PET-OMAD-S (machine-learned potential) predicts that rhombohedral lutetium orthoaluminate (space group R32) has a cell volume (hexagonal axes, Z = 6) of 328.3 Å³ and a volume per atom of 10.94 Å³.
HSE06 predicts that orthorhombic MnPtCo4 (space group Cmmm) has a cell volume (Z = 2) of 157.4 Å³ and a volume per atom of 13.12 Å³.
r²SCAN gives Ba3Ti3O6(BO3)2 (space group P-62m) a cell volume (20 atoms) of 255.8 Å³.
HSE06 gives monoclinic Sc5Au (space group C2/m) a cell volume of 280.0 Å³ and a number of atoms in the cell of 12.
r²SCAN+rVV10 gives Na2Ti2TeO8 (space group P43212) a cell volume of 694.7 Å³ and a number of atoms in the cell of 52.
MACE-MPA-0 (machine-learned potential) gives monoclinic Si2GeSn (space group Cm) a cell volume of 581.4 Å³ and a number of formula units Z of 6.
r²SCAN gives tetragonal In2PAs (space group P-4m2) a cell volume of 107.9 Å³ and a number of formula units Z of 1.
HSE06 gives monoclinic KZnSO4F (space group C2/c) a cell volume (32 atoms) of 428.8 Å³.